First-principles data

Formula	Space group	Case	Method	Remark	Result
Ga2TaNbO8	P2	-	r2SCAN+D3(BJ)	doubtful	hole mass (harmonic mean over directions) 2.131 m_e
Y2CoCuC	P4/mmm	-	r²SCAN	-	interband ε2 (0.5 eV) 53; interband ε2 (0.75 eV) 25; interband ε2 (1 eV) 20; interband ε2 (1.25 eV) 16; interband ε2 (1.5 eV) 17; interband ε2 (2 eV) 14
Zr5SiBi3	P63/mcm	-	r²SCAN	-	shear modulus 62.6 GPa; Young's modulus 158 GPa; Poisson ratio 0.26; density 9.27 g/cm³; hydrostatic bulk modulus 109 GPa; universal anisotropy index 0.02
MgNiRuAl	F-43m	-	r²SCAN	-	elastic constant (C11) 262 GPa; elastic constant (C12) 106 GPa; elastic constant (C44) 108 GPa
Hf5CrSb2	I4/mcm	-	r²SCAN	-	calculated band gap with spin-orbit coupling 0.00 eV
Nb2Pt	P42/mnm	-	r²SCAN	metallic, and in good metals electrons carry most of the heat	bulk over shear modulus 2.12; longitudinal sound speed 5.45 km/s; transverse sound speed 2.93 km/s; mean sound speed 3.28 km/s; Debye temperature 379 K; minimum lattice thermal conductivity 0.95 W/(m K)
Zn2SiO4	I-42m	evaluated at temperature T = 600 K	r²SCAN	-	lattice thermal conductivity (a) 7.8 W/(m K); lattice thermal conductivity (b) 7.8 W/(m K); lattice thermal conductivity (c) 11 W/(m K)
SrMgNi4	F-43m	-	r²SCAN	-	unscreened plasma energy of free electrons 3.10 eV; lowest plasmon 8.90 eV; plasmonic quality −ε1/ε2 at 633 nm 0.47; sunlight absorbed by an opaque piece 38 %; daylight through a 10 nm film 31 %; mean interband ε2 from 800 to 2500 nm 44
Zn2HfSnO6	R3	-	GGA-PBEsol	-	shear modulus (Hill average) 43.99 GPa; Young's modulus (Hill average) 121.3 GPa; highest zone-centre vibration of the computed cell 643.9 cm⁻¹; energy of mixing from ZnSnO3 and ZnHfO3 in the R-3 structure 22.01 meV/atom; Poisson's ratio (Hill average) 0.378; longitudinal speed of sound in a polycrystal 5.434 km/s
KNa2AuO2	Pnnm	-	r²SCAN	-	electron effective mass 1.50 electron masses
C10H2Ag4O8	P21/c	-	r2SCAN+rVV10	-	elastic constant (C11) 107 GPa; elastic constant (C12) 46.7 GPa; elastic constant (C13) 57.6 GPa; elastic constant (C22) 48.7 GPa; elastic constant (C23) 40.9 GPa; elastic constant (C33) 79.5 GPa
In5P2Sb3	I-4m2	-	r²SCAN	-	lowest optical phonon at the zone centre (negative if imaginary) 35.88 cm⁻¹; mean lattice thermal conductivity at 300 K 10.18 W/(m K); lattice thermal conductivity across the c axis at 300 K 11.56 W/(m K); mean lattice thermal conductivity at 300 K with a single isotope of each element 10.22 W/(m K)